FeSi3 (space group P21/m) | r²SCAN with spin-orbit coupling | signed inversion gap at the r2SCAN level (positive if normal, negative if inverted): -0.34 eV
Hg3CdTe4 (space group #215) | r²SCAN with spin-orbit coupling | signed inversion gap at the r2SCAN level (positive if normal, negative if inverted): -0.31 eV